Calculated properties

## GeNiSb (P2<sub>1</sub>/c)
r2SCAN+rVV10, for the best-conducting or the mean polarisation results
remark: above a zero of ε1 at 0.36 eV that is too damped to count
energy ħω_pl of the lowest plasma resonance (highest-conductivity or mean polarisation): 17.49 eV

## Mo<sub>5</sub>Nb (Cmmm)
r2SCAN, for the best-conducting or the mean polarisation results
remark: above a zero of ε1 at 2.09 eV that is too damped to count
energy ħω_pl of the lowest plasma resonance (highest-conductivity or mean polarisation): 11.19 eV

## Fe5Co4 (I4/mmm)
r2SCAN, for the best-conducting or the mean polarisation results
remark: above a zero of ε1 at 2.06 eV that is too damped to count
energy ħω_pl of the lowest plasma resonance (highest-conductivity or mean polarisation): 8.85 eV

## SiTi<sub>8</sub> (I4/mmm)
r2SCAN, for the best-conducting or the mean polarisation results
remark: above a zero of ε1 at 2.07 eV that is too damped to count
energy ħω_pl of the lowest plasma resonance (highest-conductivity or mean polarisation): 17.51 eV

## AlMn<sub>3</sub>Nb<sub>2</sub> (P6<sub>3</sub>/mmc)
r2SCAN+rVV10, for the best-conducting or the mean polarisation results
remark: above a zero of ε1 at 0.16 eV that is too damped to count
energy ħω_pl of the lowest plasma resonance (highest-conductivity or mean polarisation): 19.54 eV

## C<sub>3</sub>HfTi<sub>5</sub> (C2/m)
r2SCAN, for the best-conducting or the mean polarisation results
remark: above a zero of ε1 at 0.87 eV that is too damped to count
energy ħω_pl of the lowest plasma resonance (highest-conductivity or mean polarisation): 16.56 eV

## Ca9Pd (R-3)
r2SCAN, for the best-conducting or the mean polarisation results
energy ħω_pl of the lowest plasma resonance (highest-conductivity or mean polarisation): 4.17 eV

## CuSc<sub>3</sub>Si<sub>2</sub> (Pnma)
r2SCAN+rVV10, for the best-conducting or the mean polarisation results
remark: above a zero of ε1 at 0.31 eV that is too damped to count
energy ħω_pl of the lowest plasma resonance (highest-conductivity or mean polarisation): 15.43 eV

## CaCu5-type YCu5 (P6/mmm)
r2SCAN, for the best-conducting or the mean polarisation results
remark: above a zero of ε1 at 3.98 eV that is too damped to count
energy ħω_pl of the lowest plasma resonance (highest-conductivity or mean polarisation): 12.59 eV

## aluminium diboride (P6/mmm), wavelength: 215, thickness: 10
r2SCAN, for the best-conducting or the mean polarisation results
energy ħω_pl of the lowest plasma resonance (highest-conductivity or mean polarisation): 3.10 eV
photon energy for an interband contribution of 1 to the imaginary permittivity (light polarized along the best-conducting direction or polarization-averaged): 3.80 eV

## Hf<sub>2</sub>MgN<sub>3</sub> (Cmmm)
r2SCAN, for the best-conducting or the mean polarisation results
energy ħω_pl of the lowest plasma resonance (highest-conductivity or mean polarisation): 2.30 eV